Computed values

r2SCAN predicts that the 119Sn Mössbauer effect in Sn9Mg2Sr3 in Immm has a mean isomer shift against CaSnO3 or SnO2 of 2.43 mm/s.